monoclinic rubidium lanthanum uranium telluride (Rb₂LaUTe₄) (space group P2/m) | r2SCAN+rVV10 | total magnetization 3.00 μB per formula unit
CdIn2Te2Se2 (space group C2) | HSE06+D3 | total magnetization 0.00 μB per formula unit
monoclinic copper cadmium gallium sulfide (CuCdGaS₃) (space group Cm) | HSE06 hybrid DFT | total magnetization 0.00 μB per formula unit
TiTaSe (space group P4/nmm) | r2SCAN+rVV10 (remark: the magnetic order is undecided) | total magnetization 0.00 μB per formula unit
RbReO4 (space group I41/a) | r2SCAN meta-GGA | total magnetization 0.00 μB per formula unit
cubic palladium arsenide (PdAs₃) (space group Im3̄) | r2SCAN meta-GGA | total magnetization 0.00 μB per formula unit
hexagonal barium titanium tin oxide (Ba₄Ti₃SnO₁₂) (space group P6₃mc) | r2SCAN+rVV10 | total magnetization 0.00 μB per formula unit
orthorhombic silver manganese oxide (Ag₅MnO₄) (space group Pmn2₁) | r2SCAN meta-GGA (remark: another spin order may be lower) | total magnetization 4.0 μB per formula unit